Computed values

| Crystal | Space group | Method | Remark | Result |
|---|---|---|---|---|
| AgFeI4 | C2, monoclinic | PBEsol | - | cell volume (Z = 2) 434.7 Å³ |
| CuSc2O | R3m, rhombohedral | SevenNet-l3i5 (machine-learned potential) | doubtful: it relaxed to a cell whose proportions differ from the given one's by over 8% | cell volume (hexagonal axes) 188.9 Å³; number of formula units Z 3 |
| rock-salt ZrC | Fm-3m | r2SCAN | - | cell volume (8 atoms) 104.6 Å³ |
| Ti3GaC | Pm-3m, cubic | r2SCAN | - | cell volume (5 atoms) 71.27 Å³ |